Q: What does MACE-MPA-0 (machine-learned potential) give for SrSc2TiO6 [R32]?
A: The volume of the unit cell (hexagonal axes, Z = 3) is 388.7 Å³.

Task: estimate the DFT-PBE result for orthorhombic Tm3V2Ga6 [Pmmn, orthorhombic].
Answer: volume of the unit cell 416.0 Å³, number of formula units Z 2 and volume per atom 18.91 Å³

Q: What does DFT-r2SCAN give for trigonal YHfONTe [P-3m1, trigonal]?
A: The volume of the unit cell is 175.9 Å³, the number of atoms in the cell is 10 and the volume per atom is 17.59 Å³.

Task: estimate the DFT-r2SCAN result for rock-salt indium arsenide [Fm-3m, cubic].
Answer: volume of the unit cell (8 atoms) 183.9 Å³ and volume per atom 22.98 Å³

Task: estimate the r2SCAN+rVV10 result for hexagonal KCuSe [P63/mmc, hexagonal].
Answer: volume of the unit cell 141.2 Å³, number of atoms in the cell 6 and volume per atom 23.54 Å³

Task: estimate the DFT-PBEsol result for tetragonal Ti4VGe3 [I4/mcm, tetragonal].
Answer: volume of the unit cell (32 atoms) 480.4 Å³

Task: estimate the DFT-HSE06 result for BaBe2N2 [I4/mcm].
Answer: volume of the unit cell 266.2 Å³ and number of atoms in the cell 20

Task: estimate the DFT-r2SCAN result for Cs2PdH6 [Fm-3m].
Answer: volume of the unit cell (36 atoms) 729.0 Å³